Calculations on cubic Cr4RuRh [F-43m] with r2SCAN meta-GGA yield a states at the Fermi level per eV per atom of its element (Cr 3d) of 0.74, a states at the Fermi level per eV per atom of its element (Ru 4d) of 0.55 and a states at the Fermi level per eV per atom of its element (Rh 4d) of 0.64.

Calculations on cubic Y4CoAl [F-43m] with r2SCAN meta-GGA yield a states at the Fermi level per eV per atom of its element (Y 4d) of 0.57, a states at the Fermi level per eV per atom of its element (Co 3d) of 0.31 and a states at the Fermi level per eV per atom of its element (Al 3p) of 0.31.

Calculations on tetragonal LiZr3In4 [P4/mmm] with r2SCAN meta-GGA yield a states at the Fermi level per eV per atom of its element (Zr 4d) of 0.92, a states at the Fermi level per eV per atom of its element (In 5s) of 0.030 and a states at the Fermi level per eV per atom of its element (In 5p) of 0.21.

Calculations on monoclinic Sc3AuGe3 [C2/m] with r2SCAN meta-GGA yield a states at the Fermi level per eV per atom of its element (Sc 3d) of 0.75, a states at the Fermi level per eV per atom of its element (Au 5d) of 0.095, a states at the Fermi level per eV per atom of its element (Ge 4s) of 0.013 and a states at the Fermi level per eV per atom of its element (Ge 4p) of 0.17.

Calculations on tetragonal PuRh2Si2 [I4/mmm] with r2SCAN meta-GGA yield a states at the Fermi level per eV per atom of its element (Pu 6d) of 0.40, a states at the Fermi level per eV per atom of its element (Pu 5f) of 1.37, a states at the Fermi level per eV per atom of its element (Rh 4d) of 0.19 and a states at the Fermi level per eV per atom of its element (Si 3p) of 0.14.

With r2SCAN meta-GGA, we obtain for rhombohedral Y3HfNi8 [R3m] a states at the Fermi level per eV per atom of its element (Y 4d) of 0.44, a states at the Fermi level per eV per atom of its element (Hf 5d) of 0.66 and a states at the Fermi level per eV per atom of its element (Ni 3d) of 0.41.

Calculations on tetragonal Sc4Pd5Pt4 [I4/m] with r2SCAN meta-GGA yield a states at the Fermi level per eV per atom of its element (Sc 3d) of 0.43, a states at the Fermi level per eV per atom of its element (Pd 4d) of 0.15 and a states at the Fermi level per eV per atom of its element (Pt 5d) of 0.25.

Calculations on tetragonal Ba2Ga4SnGe3 [P-4m2] with r2SCAN meta-GGA yield a states at the Fermi level per eV per atom of its element (Ge 4p) of 0.22.

With r2SCAN+rVV10, we obtain for MnCrS4 [P2/m] a states at the Fermi level per eV per atom of its element (Mn 3d) of 0.078, a states at the Fermi level per eV per atom of its element (Cr 3d) of 0.51 and a states at the Fermi level per eV per atom of its element (S 3p) of 0.37.

Calculations on orthorhombic Ti3CrRh2 [Cmmm] with r2SCAN meta-GGA yield a states at the Fermi level per eV per atom of its element (Ti 3d) of 0.31, a states at the Fermi level per eV per atom of its element (Cr 3d) of 0.39 and a states at the Fermi level per eV per atom of its element (Rh 4d) of 0.25.

Calculations on LiMnUSe4 [Imma] with r2SCAN+rVV10 yield a states at the Fermi level per eV per atom of its element (Mn 3d) of 0.27, a states at the Fermi level per eV per atom of its element (U 6d) of 0.086, a states at the Fermi level per eV per atom of its element (U 5f) of 0.80 and a states at the Fermi level per eV per atom of its element (Se 4p) of 0.20.

With r2SCAN meta-GGA, we obtain for orthorhombic La12MgGe5 [Immm] a states at the Fermi level per eV per atom of its element (La 5d) of 0.99, a states at the Fermi level per eV per atom of its element (La 4f) of 0.088, a states at the Fermi level per eV per atom of its element (Ge 4s) of 0.021 and a states at the Fermi level per eV per atom of its element (Ge 4p) of 0.19.

With r2SCAN meta-GGA, we obtain for orthorhombic Zr6Ir5Cu [Immm] a states at the Fermi level per eV per atom of its element (Zr 4d) of 0.83, a states at the Fermi level per eV per atom of its element (Ir 5d) of 0.69 and a states at the Fermi level per eV per atom of its element (Cu 3d) of 0.081.

Calculations on monoclinic Pd2CuGa8 [C2/m] with r2SCAN meta-GGA yield a states at the Fermi level per eV per atom of its element (Pd 4d) of 0.14, a states at the Fermi level per eV per atom of its element (Cu 3d) of 0.097, a states at the Fermi level per eV per atom of its element (Ga 4s) of 0.066 and a states at the Fermi level per eV per atom of its element (Ga 4p) of 0.19.

With r2SCAN meta-GGA, we obtain for SrRh2Cu3 [Cmcm] a states at the Fermi level per eV per atom of its element (Sr 4d) of 0.23, a states at the Fermi level per eV per atom of its element (Rh 4d) of 0.83 and a states at the Fermi level per eV per atom of its element (Cu 3d) of 0.15.

Calculations on tetragonal MgRh2Ga [P4/mmm] with r2SCAN meta-GGA yield a states at the Fermi level per eV per atom of its element (Rh 4d) of 0.37, a states at the Fermi level per eV per atom of its element (Ga 4s) of 0.018 and a states at the Fermi level per eV per atom of its element (Ga 4p) of 0.15.

Calculations on tetragonal Ca2GeN2 [P42/mbc] with r2SCAN meta-GGA yield a states at the Fermi level per eV per atom of its element (Ca 3d) of 0.022, a states at the Fermi level per eV per atom of its element (Ge 4s) of 0.024, a states at the Fermi level per eV per atom of its element (Ge 4p) of 0.078 and a states at the Fermi level per eV per atom of its element (N 2p) of 0.056.

With r2SCAN meta-GGA, we obtain for tetragonal BaCu4SbP2 [P4/mmm] a states at the Fermi level per eV per atom of its element (Ba 5d) of 0.18, a states at the Fermi level per eV per atom of its element (Cu 3d) of 0.18, a states at the Fermi level per eV per atom of its element (Sb 5s) of 0.015, a states at the Fermi level per eV per atom of its element (Sb 5p) of 0.76 and a states at the Fermi level per eV per atom of its element (P 3p) of 0.47.

With r2SCAN meta-GGA, we obtain for tetragonal LaScSn6 [P4/mmm] a states at the Fermi level per eV per atom of its element (La 5d) of 0.50, a states at the Fermi level per eV per atom of its element (La 4f) of 0.21, a states at the Fermi level per eV per atom of its element (Sc 3d) of 0.76, a states at the Fermi level per eV per atom of its element (Sn 5s) of 0.096 and a states at the Fermi level per eV per atom of its element (Sn 5p) of 0.40.

With r2SCAN meta-GGA, we obtain for orthorhombic TiWGe [Pnma] a states at the Fermi level per eV per atom of its element (Ti 3d) of 0.73, a states at the Fermi level per eV per atom of its element (W 5d) of 0.43, a states at the Fermi level per eV per atom of its element (Ge 4s) of 0.007 and a states at the Fermi level per eV per atom of its element (Ge 4p) of 0.069.

With r2SCAN meta-GGA, we obtain for Zn4InGa [F-43m] a states at the Fermi level per eV per atom of its element (Zn 3d) of 0.010, a states at the Fermi level per eV per atom of its element (In 5s) of 0.15, a states at the Fermi level per eV per atom of its element (In 5p) of 0.30, a states at the Fermi level per eV per atom of its element (Ga 4s) of 0.12 and a states at the Fermi level per eV per atom of its element (Ga 4p) of 0.37.

Calculations on Mg2PtBi [P4/mmm] with r2SCAN meta-GGA yield a states at the Fermi level per eV per atom of its element (Pt 5d) of 0.26, a states at the Fermi level per eV per atom of its element (Bi 6s) of 0.033 and a states at the Fermi level per eV per atom of its element (Bi 6p) of 0.44.

With r2SCAN+U, we obtain for monoclinic Ag5Cr2Cl12 [C2/m] a states at the Fermi level per eV per atom of its element (Ag 4d) of 0.13, a states at the Fermi level per eV per atom of its element (Cr 3d) of 0.013 and a states at the Fermi level per eV per atom of its element (Cl 3p) of 0.069.

With r2SCAN meta-GGA, we obtain for rhombohedral Fe6CoNi [R-3m] a states at the Fermi level per eV per atom of its element (Fe 3d) of 0.17, a states at the Fermi level per eV per atom of its element (Co 3d) of 0.21 and a states at the Fermi level per eV per atom of its element (Ni 3d) of 0.11.

With r2SCAN+U, we obtain for tetragonal CoCrGeO6 [P42nm] a states at the Fermi level per eV per atom of its element (Co 3d) of 0.17, a states at the Fermi level per eV per atom of its element (Cr 3d) of 0.12, a states at the Fermi level per eV per atom of its element (Ge 4s) of 0.001, a states at the Fermi level per eV per atom of its element (Ge 4p) of 0.003 and a states at the Fermi level per eV per atom of its element (O 2p) of 0.080.

Calculations on orthorhombic YSn3 [Cmcm] with r2SCAN meta-GGA yield a states at the Fermi level per eV per atom of its element (Y 4d) of 0.43, a states at the Fermi level per eV per atom of its element (Sn 5s) of 0.028 and a states at the Fermi level per eV per atom of its element (Sn 5p) of 0.26.

With r2SCAN meta-GGA, we obtain for hexagonal Hf3CuAl3Si2 [P-62m] a states at the Fermi level per eV per atom of its element (Hf 5d) of 0.43, a states at the Fermi level per eV per atom of its element (Cu 3d) of 0.029, a states at the Fermi level per eV per atom of its element (Al 3p) of 0.059 and a states at the Fermi level per eV per atom of its element (Si 3p) of 0.031.

With r2SCAN meta-GGA, we obtain for RhCuSn4 [I41/amd] a states at the Fermi level per eV per atom of its element (Rh 4d) of 0.39, a states at the Fermi level per eV per atom of its element (Cu 3d) of 0.10, a states at the Fermi level per eV per atom of its element (Sn 5s) of 0.088 and a states at the Fermi level per eV per atom of its element (Sn 5p) of 0.26.

Calculations on rhombohedral Ca2Pt6ZnB [R-3m] with r2SCAN meta-GGA yield a states at the Fermi level per eV per atom of its element (Ca 3d) of 0.12, a states at the Fermi level per eV per atom of its element (Pt 5d) of 0.27, a states at the Fermi level per eV per atom of its element (Zn 3d) of 0.007 and a states at the Fermi level per eV per atom of its element (B 2p) of 0.30.

Calculations on Sc6Si2Se3S [C2/m] with r2SCAN meta-GGA yield a states at the Fermi level per eV per atom of its element (Sc 3d) of 0.55, a states at the Fermi level per eV per atom of its element (Si 3p) of 0.094, a states at the Fermi level per eV per atom of its element (Se 4p) of 0.061 and a states at the Fermi level per eV per atom of its element (S 3p) of 0.042.

Calculations on monoclinic Ca2Ni2P [C2/c] with r2SCAN meta-GGA yield a states at the Fermi level per eV per atom of its element (Ca 3d) of 0.31, a states at the Fermi level per eV per atom of its element (Ni 3d) of 0.56 and a states at the Fermi level per eV per atom of its element (P 3p) of 0.37.

Calculations on orthorhombic Mg3Au4Zn4 [Immm] with r2SCAN meta-GGA yield a states at the Fermi level per eV per atom of its element (Au 5d) of 0.046 and a states at the Fermi level per eV per atom of its element (Zn 3d) of 0.005.